Simulation summary

r2SCAN+rVV10 gives KPb2AcCl8 [Pmmm] a distance to the convex hull of 47 meV atom⁻¹, an atomization energy per atom of 3.86 eV atom⁻¹, a D_calc of 4.57 g/cm3 and a spin-orbit-corrected formation energy per atom of -2.015 eV atom⁻¹.

r2SCAN+U gives BaYbFe4O7 [P21] (remark: One compound that might be among its lowest competing phases, Yb4Fe9O17 (structure by analogy, space group C2, with 30 atoms in its primitive cell), went uncalculated, so the energy above the hull may be too low) a distance to the convex hull of 30 meV atom⁻¹.

r2SCAN+rVV10 gives Ra₄US₆ [R3̄c, rhombohedral] a distance to the convex hull of 0.0 meV atom⁻¹, an atomization energy per atom of 5.05 eV atom⁻¹, a D_calc of 6.35 g/cm3 and a spin-orbit-corrected formation energy per atom of -2.214 eV atom⁻¹.

r2SCAN+U gives K2LiMnO4 [C2/m] a distance to the convex hull of 11 meV atom⁻¹ and a D_calc of 2.88 g/cm3.

r2SCAN+rVV10 gives Tl₃Pa₂PuTe₆ [C2/m, monoclinic] a distance to the convex hull of 27 meV atom⁻¹, an atomization energy per atom of 4.15 eV atom⁻¹, a D_calc of 8.35 g/cm3 and a spin-orbit-corrected formation energy per atom of -0.806 eV atom⁻¹.

DFT (r2SCAN) predicts that MgZrRuSn [F-43m] has a distance to the convex hull of 111 meV atom⁻¹, an atomization energy per atom of 4.65 eV atom⁻¹, a D_calc of 7.82 g/cm3 and a spin-orbit-corrected formation energy per atom of -0.409 eV atom⁻¹.

DFT (r2SCAN) gives NaLi3Mg4F12 [Im-3] a distance to the convex hull of 32 meV atom⁻¹, an atomization energy per atom of 4.68 eV atom⁻¹ and a D_calc of 2.99 g/cm3.

r2SCAN+rVV10 predicts that Rb₃Pr₂TbS₆ [C2/m, monoclinic] (remark: 4f levels left out) has a distance to the convex hull of 4 meV atom⁻¹ and a D_calc of 4.28 g/cm3.

r2SCAN+rVV10 predicts that KInPu₂Cl₈ [P2/m, monoclinic] has a distance to the convex hull of 49 meV atom⁻¹, an atomization energy per atom of 3.99 eV atom⁻¹, a D_calc of 4.62 g/cm3 and a spin-orbit-corrected formation energy per atom of -2.176 eV atom⁻¹.

r2SCAN+rVV10 gives TlCaCdBr₅ [C2/c, monoclinic] a distance to the convex hull of 64 meV atom⁻¹, an atomization energy per atom of 3.11 eV atom⁻¹, a D_calc of 4.58 g/cm3 and a spin-orbit-corrected formation energy per atom of -1.419 eV atom⁻¹.

r2SCAN+rVV10 predicts that C₁₂H₂₀Cl₂ORuS [P1̄, triclinic] has a distance to the convex hull of 117 meV atom⁻¹, an atomization energy per atom of 4.40 eV atom⁻¹ and a D_calc of 1.82 g/cm3.

r2SCAN+rVV10 gives RbNaIn₂Br₈ [I4̄m2, tetragonal] a distance to the convex hull of 84 meV atom⁻¹, an atomization energy per atom of 2.83 eV atom⁻¹ and a D_calc of 3.48 g/cm3.

DFT (r2SCAN) predicts that AlSiP [R3m, rhombohedral] has a distance to the convex hull of 61 meV atom⁻¹, an atomization energy per atom of 4.32 eV atom⁻¹ and a D_calc of 2.32 g/cm3.

DFT (r2SCAN) predicts that Cd₄Be₃Si₃O₁₂Te [P4̄3n, cubic] has a distance to the convex hull of 0.0 meV atom⁻¹, an atomization energy per atom of 5.27 eV atom⁻¹, a D_calc of 4.61 g/cm3 and a spin-orbit-corrected formation energy per atom of -2.395 eV atom⁻¹.

Experiment gives Sr (Fm-3m) a cohesive energy of 39 kcal/mol (298 K) and a density of 2600 kg/m³ (α, fcc, 293 K). DFT (r2SCAN) predicts that alpha-Sr has a distance to the convex hull of 0.0 meV atom⁻¹, an atomization energy per atom of 1.80 eV atom⁻¹ and a D_calc of 2.54 g/cm3.

As measured, Ag2WO4 (high-temperature, Pnn2) has a density of 7.88 g/cm³. As measured, Ag2WO4 (phase not stated) has a formation enthalpy of -1.37 eV/atom (298 K). DFT (r2SCAN) gives Ag₂WO₄ [Pnnm, orthorhombic] a distance to the convex hull of 0.0 meV atom⁻¹, an atomization energy per atom of 4.99 eV atom⁻¹, a D_calc of 8.12 g/cm3 and a spin-orbit-corrected formation energy per atom of -1.400 eV atom⁻¹.

r2SCAN+rVV10 gives C₁₆H₉CrMnO₇ [P1̄, triclinic] a distance to the convex hull of 384 meV atom⁻¹, an atomization energy per atom of 5.39 eV atom⁻¹ and a D_calc of 1.85 g/cm3.

r2SCAN+rVV10 gives Ba₂GeSb₂ [P2₁/c, monoclinic] a distance to the convex hull of 0.0 meV atom⁻¹, an atomization energy per atom of 3.80 eV atom⁻¹, a D_calc of 5.41 g/cm3 and a spin-orbit-corrected formation energy per atom of -0.985 eV atom⁻¹.

DFT (r2SCAN) predicts that Cs₂Hg(NO₃)₂ [C2/m, monoclinic] has a distance to the convex hull of 49 meV atom⁻¹, an atomization energy per atom of 3.51 eV atom⁻¹, a D_calc of 4.21 g/cm3 and a spin-orbit-corrected formation energy per atom of -0.918 eV atom⁻¹.

r2SCAN+rVV10 predicts that LiHgUCl6 [P312] has a distance to the convex hull of 124 meV atom⁻¹, an atomization energy per atom of 3.54 eV atom⁻¹, a D_calc of 3.72 g/cm3 and a spin-orbit-corrected formation energy per atom of -1.743 eV atom⁻¹.

r2SCAN+rVV10 gives Cs₃Pb₂I₂Br₅ [I4/mmm, tetragonal] a distance to the convex hull of 18 meV atom⁻¹, an atomization energy per atom of 3.06 eV atom⁻¹, a D_calc of 4.65 g/cm3 and a spin-orbit-corrected formation energy per atom of -1.440 eV atom⁻¹.

r2SCAN+rVV10 predicts that W₂MoTe₂Se₄ [P3m1, trigonal] has a distance to the convex hull of 40 meV atom⁻¹, an atomization energy per atom of 4.76 eV atom⁻¹, a D_calc of 8.34 g/cm3 and a spin-orbit-corrected formation energy per atom of -0.452 eV atom⁻¹.

DFT (r2SCAN) predicts that SnP₂O₇ [P2₁/c, monoclinic] has a distance to the convex hull of 0.0 meV atom⁻¹, an atomization energy per atom of 5.23 eV atom⁻¹, a D_calc of 3.57 g/cm3 and a spin-orbit-corrected formation energy per atom of -2.231 eV atom⁻¹.

r2SCAN+U+rVV10 predicts that double perovskite Cs₂NaFeCl₆ [Fm3̄m, cubic] has a distance to the convex hull of 0.0 meV atom⁻¹ and a D_calc of 3.42 g/cm3.